DFT results

Compound	Space group	Method	Result
Sr2Pt7GaP3	I-4m2	r2SCAN	mean Bader basin volume (Sr) 15.8 Å³; mean Bader basin volume (Pt) 19.8 Å³; mean Bader basin volume (Ga) 11.2 Å³; mean Bader basin volume (P) 15.2 Å³
Rb₃AsSe₁₆	Fd-3	r2SCAN+rVV10	volume 28.9 Å³ per atom